We ran HSE06 hybrid DFT on Li4Pu3ZrS8 (No. 166) and found that its theoretical gap of one spin is 3.26 eV.
We ran HSE06 hybrid DFT on Rb4PbPa3O12 (Im-3m) and found that its theoretical gap of one spin is 3.19 eV.
When Ac2MnScO6 (No. 123) is calculated with HSE06 hybrid DFT, the theoretical gap of one spin is 4.96 eV.
When K3NaHg2F9 (No. 164) is calculated with HSE06 hybrid DFT, the theoretical gap of one spin is 4.37 eV.